P1 Pb1 S3 [P21/c]; DFT-PBE; unit-cell volume (20 atoms): 491.0 Å³
cubic CsHgCl3; SevenNet-0 (machine-learned potential); unit-cell volume (5 atoms): 158.4 Å³; volume per atom: 31.69 Å³